## cubic gallium(II) selenide in No. 225
DFT-PBE results
net magnetic moment: 0.00 μB per formula unit

## hexagonal TaMnSi in No. 189
r²SCAN+rVV10 results
remark: other calculations of this phase find no net moment
magnetic moment: 2.09 μB per formula unit

## Sr3BrCl5 in P3m1
hybrid DFT (HSE06) results
magnetic moment: 0.00 μB/formula unit

## orthorhombic Nd₆Fe₂Ga in No. 71
DFT (r2SCAN) results
remark: 4f moments left out
magnetic moment per formula unit: 0.00 μB

## monoclinic Zr₈Co₂Rh in No. 12
DFT (r2SCAN) results
magnetic moment per formula unit: 0.00 μB

## monoclinic Sc₃AsSe₆ in No. 12
r²SCAN+rVV10 results
total magnetic moment per formula unit: 0.00 μB

## orthorhombic MgIn₃ in No. 64
DFT (r2SCAN) results
magnetic moment: 0.00 μB per formula unit

## orthorhombic Zr₂Cu in No. 64
DFT (r2SCAN) results
total magnetic moment per formula unit: 0.00 μB

## trigonal Mg₂TiIr₃ in No. 164
DFT (r2SCAN) results
net magnetic moment: 0.00 μB/formula unit

## rhombohedral NdMo₆O₂S₆ in No. 148
DFT (r2SCAN) results
remark: 4f moments left out
total spin moment per formula unit: 0.00 μB

## InNbO3 in R-3
vdW-DF-cx results
magnetic moment: 0.00 μB/formula unit

## monoclinic AgBe₄Au₇O₁₆ in No. 12
r²SCAN+rVV10 results
magnetic moment per formula unit: 0.00 μB

## Na2BaGeTe4 in I-42m
DFT-PBEsol results
total spin moment per formula unit: 0.00 μB

## Gd3RuO6 in P21/c
DFT (r2SCAN) results
remark: the magnetic order is undecided
total magnetic moment per formula unit: 8.0 μB

## trigonal Ag₂Rh₄Ir₆Sb₈Te₇Se₉ in No. 143
r²SCAN+rVV10 results
total spin moment per formula unit: 0.00 μB

## orthorhombic RbMgPt₄ in No. 65
DFT (r2SCAN) results
net moment: 0.00 μB/formula unit

## Tl2TeO6 in P321
DFT (r2SCAN) results
total magnetic moment: 0.00 μB/formula unit

## cubic La₂O in No. 227
DFT (r2SCAN) results
magnetic moment per formula unit: 1.20 μB

## orthorhombic K₄ZnO₂S in No. 65
DFT (r2SCAN) results
net magnetic moment: 0.00 μB per formula unit

## Eu2Cu3Ag6In8 in R-3m
DFT (r2SCAN) results
remark: the magnetic order is undecided
magnetic moment per formula unit: 0.00 μB

## rhombohedral Ni₃(TeO₃)₂Br₂ in No. 166
r²SCAN+rVV10 results
magnetic moment per formula unit: 0.00 μB

## orthorhombic Mg₂SiC₂ in No. 72
HSEsol results
magnetic moment: 0.00 μB per formula unit

## orthorhombic Nb₂Si₂AsP in No. 51
DFT (r2SCAN) results
total spin moment per formula unit: 0.00 μB

## Ca2GaGeN in P21/m
r²SCAN+rVV10 results
net magnetic moment: 0.00 μB per formula unit

## rhombohedral LuInS₃ in No. 148
hybrid DFT (HSE06) results
total spin moment: 0.00 μB per formula unit

## orthorhombic CoPt₃O₆ in No. 65
r²SCANh results
remark: not the ground state
total spin moment: 3.0 μB/formula unit

## cubic Rb₂LiGaF₆ in No. 225
DFT-PBEsol results
net magnetic moment: 0.00 μB per formula unit

## rhombohedral NaYbS₂ in No. 166
revTPSS results
magnetic moment per formula unit: 0.9 μB

## cubic KBaLaWO₆ in No. 216
DFT (r2SCAN) results
magnetic moment: 0.00 μB per formula unit

## monoclinic WMn₂FeP₄ in No. 9
DFT (r2SCAN) results
total magnetic moment per formula unit: 4.0 μB

## cubic Mn₄Se₃S in No. 215
DFT (r2SCAN) results
remark: not the ground state
magnetic moment per formula unit: 20.0 μB

## tetragonal CeCoIn₅ in No. 123
vdW-DF3-opt2 results
total spin moment: 0.9 μB/formula unit